{"compound": "Zn4Nb3Hf", "space_group": "I4/mmm", "method": "PBEsol", "volume [Å³ per atom]": 16}
{"compound": "TiCr2Te4", "space_group": "C2/m", "method": "r²SCAN+rVV10", "volume [Å³ per atom]": 25}
{"compound": "NiPt", "space_group": "P2/m", "system": "+1% uniaxial strain along [001]", "method": "MEAM (force field)", "volume [Å³ per atom]": 13}
{"compound": "Pd5Fe3", "space_group": "Cmmm", "system": "spins antiparallel between neighbouring (100) planes", "method": "PBEsol", "volume [Å³ per atom]": 14}